BaInSb (space group Pnma) | r2SCAN+rVV10 | elastic shear modulus 18 GPa | E 46 GPa
antiperovskite La3InO (space group Pm-3m), at 0.5 GPa | DFT (PBEsol) | volume 25 Å^3/atom
B3AsP2 (space group P3m1) | the study of doping limits (r2SCAN+rVV10, against HSE06's band edges) | p-type doping limit relative to the valence band maximum -1.41 eV | E_CBM − E_pin for n-type doping -0.04 eV
Cmcm ZrSi(010) on C2/c SrGeO3(11-1) | r2SCAN+rVV10 with HSE06 band edges (remark: this method failed a lab check: a barrier's change between two metals on one substrate) | n-SBH 1.58 eV | p-SBH 3.69 eV
YIr4Ge6 (space group I-42m) | DFT (r2SCAN) | Ge 4p orbital occupancy per atom 2.7 | occupied Ge 4p band center relative to the Fermi level -4.47 eV
GeP2S6 (space group R3) | r2SCAN and r2SCAN+rVV10 | electronic contribution to the dielectric constant 7.14 | lattice contribution to the permittivity ε_latt 4.91 | index of refraction 2.67 | double refraction 0.601 | below-bandgap Fresnel reflectance 0.207 | clamped-ion polarisability 30.7 Å³ per formula unit
ZnP2N4 (space group R-3) | hybrid DFT (HSE06) | computed Eg (direct) 6.00 eV
VAl10 (space group Fd-3m) | DFT (r2SCAN) | per-axis rms displacement of V atoms from equilibrium at 0 K 0.037 Å | per-axis rms displacement of Al atoms from equilibrium at 0 K 0.056 Å
ScAu5 (space group C2/m), (0 1 0)-oriented surface, t_film = 4.1 Å | DFT (PBEsol) | WF 4.8 eV
Mg2TeSe (space group R3m) | r2SCAN+rVV10 and r2SCAN | strongest IR peak position 259 cm^-1 | IIR of the strongest band 406 km/mol | total intensity of the IR-active modes 1094 km/mol | highest LO frequency of the IR-active modes 329 cm^-1
perovskite CaMoO3, bands: r2scan, kelvin: 600 | r2SCAN+DMFT on the frontier bands at 600 K, paramagnetic | Eg from paramagnetic frontier-band DMFT 0.0 eV | screened local moment along a single axis in paramagnetic frontier-band DMFT 1.1 μ_B
C22H18Cu4I4N4S2 (space group P-1) | r2SCAN+rVV10 | C24 1.4 GPa | C25 4.3 GPa | C26 4.4 GPa | C34 9.1 GPa | C35 3.3 GPa | C36 1.5 GPa
YMgZnAl (space group F-43m) | DFT (r2SCAN) | ε2^inter(0.5 eV) 98 | ε2^inter(0.75 eV) 77 | ε2^inter(1 eV) 47 | ε2^inter(1.25 eV) 20 | ε2^inter(1.5 eV) 12 | ε2^inter(2 eV) 15
SrAg6In6 (space group Immm) | DFT (r2SCAN) | EFG tensor eigenvalue Vzz for Sr -1.18 ×10²¹ V/m² | electric field gradient asymmetry η at the strontium nucleus 0.19 | size of the Sr NMR quadrupolar coupling CQ 8.69 MHz | maximum strontium nuclear quadrupole resonance (NQR) frequency 1.44 MHz
ordered CuAlTe1.5Se0.5 (space group C2) | DFT (r2SCAN) | powder SHG coefficient 21.0 pm/V | largest second-harmonic generation d coefficient for all-parallel polarisations 33.5 pm/V | Miller's ratio 0.055 pm/V
In4Ga3As7 (space group P1), neutral Ga-site vacancy (site 3 of 3), 28-atom supercell | DFT (r2SCAN) | computed max. energy gap near EF 0.356 eV | computed energy of the lowest unoccupied state relative to the highest occupied state 0.000 eV